Calculated properties

MnRh5Ir2 [I4/mmm] by r2SCAN -> relative change in magnetic moment per unit volumetric strain, (dM/M)/(dV/V) 0.88, B 261 GPa
Sc2CrVO6 [R3] by PBEsol+U -> ν of the strongest IR band 461 cm-1, absolute infrared intensity of the most intense band 3837 km/mol, total infrared intensity 10668 km/mol, maximum polar-mode LO frequency ω_LO 697 cm-1
lutetium monochloride [P-6m2] by r2SCAN -> average volume per atom 21.2 Å^3/atom
MoO2F2 [Cmcm] by r2SCAN+rVV10 -> phonon free energy at 50 K 71 meV per atom, phonon free energy at 100 K 69 meV per atom, phonon free energy at 200 K 59 meV per atom, phonon free energy at 298 K 41 meV per atom, phonon free energy at 600 K -49 meV per atom, phonon free energy at 1000 K -222 meV per atom
AgMn5Br12 [C2/m] by r2SCAN+U+rVV10 -> a-axis hole mass m_h,a 2.2 m₀, m*_h,b 4.5 m₀, hole effective mass perpendicular to the ab plane 22 m₀
NaGaSTe [Ima2], at 4.5 GPa by r2SCAN -> directionally averaged hole effective mass (harmonic mean) 0.708 m₀
Fe3Co2Ni3 [P3m1] by PBEsol -> K_0 184 GPa
Ba4CaMnSi8B4O28 [Fmm2], (111) facet by r2SCAN -> surface energy σ 1.02 J/m^2
NaLi2PO4 [Pnma], at 300 K by r2SCAN -> a-axis lattice thermal conductivity of a single 100 nm grain 2.4 W/m·K, κ_L ∥ b (within one 100 nm grain) 5.2 W/m·K, c-axis lattice thermal conductivity of a single 100 nm grain 3.1 W/m·K
LiAc2CoO6 [I4/mmm] by r2SCAN+U -> in-plane (ab) hole effective mass 2.6 m₀, hole effective mass along c 3.0 m₀
MgZn3O4 [I-42m] by r2SCAN+rVV10 -> average volume per atom 11.7 Å^3/atom
La2CuAlS5 [Cmc21] by r2SCAN + spin-orbit coupling -> Seebeck coefficient along a at zero doping and T = 900 K -295 uV/K, Seebeck coefficient S_b of the undoped material at 900 K 298 uV/K, undoped thermopower at 900 K with ∇T along c -685 uV/K
Co2NbSn [Fm-3m], (110) facet, terminated by Co2NbSn over Co2NbSn by r2SCAN -> site-projected magnetic moment of the outermost Co atoms 1.35 μB
Bi2In4S9 [P-3c1], sulfur-site nitrogen (N_{S}), site 12g at 0.03 0.38 0.92 by r2SCAN with HSE06 band edges (remark: further charges may be stable) -> (+3/+2) triple donor level above the valence band 0.10 eV, (+3/+2) triple donor level below the conduction band 1.85 eV, (+2/+1) double donor level above the valence band 0.61 eV, (+2/+1) double donor level below the conduction band 1.34 eV, (+1/-1) transition level above the valence band 0.76 eV, (+1/-1) transition level below the conduction band 1.19 eV
Gd7TmGa8O24 [Cm], (13-1) facet by r2SCAN -> surface energy σ 1.51 J/m^2
HfV3WOs [R3m] by r2SCAN -> net magnetic moment μ 0.00 Bohr magnetons per atom